First-principles data

MgTiZnGa (space group Pmmm) by r2SCAN meta-GGA -> unit cell volume 63.99 Å³, number of atoms in the cell 4
Na2Pd3S4 (space group Fmmm) by r²SCAN+rVV10 -> cell volume (Z = 4) 726.8 Å³, volume per atom 20.19 Å³
Li3Ba4CuP4 (space group P6_3/mmc) by r²SCAN+rVV10 -> unit cell volume (Z = 2) 592.8 Å³, volume per atom 24.70 Å³
Ba2AlAu (space group P3m1) by DFT (PBEsol) -> volume of the unit cell 155.7 Å³, number of formula units Z 1, volume per atom 38.92 Å³
Zn3Cu (space group I4/mmm) by PET-MAD-S 1.6 (machine-learned potential) -> volume of the conventional unit cell (Z = 2) 105.3 Å³
Na4Mn2(P2O7)F6 (space group P2/c) by r²SCAN+U -> unit cell volume (Z = 2) 508.6 Å³
Nb by DFT (PBEsol) -> volume of the conventional unit cell (2 atoms) 34.90 Å³
Ta3Mo (space group P4/mmm) by DFT (PBE) -> unit cell volume 70.23 Å³, number of formula units Z 1
Co4CuAl3 (space group R-3m) by DFT (PBEsol) -> volume of the conventional unit cell (hexagonal axes, Z = 3) 266.7 Å³, volume per atom 11.11 Å³
ordered In0.75Ga0.25Te0.25Se0.5S0.25 (space group P2/m) by MACE-MPA-0+D3(BJ) (machine-learned potential) -> unit cell volume (16 atoms) 469.9 Å³
Co2Al2PbSi (space group Imma) by HISS -> cell volume (24 atoms) 366.8 Å³
HgMgS2 (space group P3m1) by PET-OMAD-S (machine-learned potential) -> unit cell volume 95.50 Å³, number of formula units Z 1
Mg4N2BrI (space group R-3m) by PET-MAD-S 1.6 (machine-learned potential) -> unit-cell volume (hexagonal axes) 394.1 Å³, number of formula units Z 3
HfIr2In (space group I4/mmm) by r2SCAN meta-GGA -> volume of the conventional unit cell 134.8 Å³, number of formula units Z 2
VO (space group I4/mmm) by DFT (PBE) -> conventional cell volume 38.93 Å³, number of atoms in the cell 4
AlOBr (space group Pmmn) by rev-vdW-DF2 -> volume of the unit cell (6 atoms) 99.94 Å³, volume per atom 16.66 Å³